First-principles data

1. NaPdUS3 (Cmcm, #63): DFT-r2SCAN mean energy of the filled sulfur 3p states measured from the valence band edge -3.30 eV
2. RbKWS4 (P21/m, #11): r²SCAN+rVV10 mean energy of the filled sulfur 3p states measured from the valence band edge -1.88 eV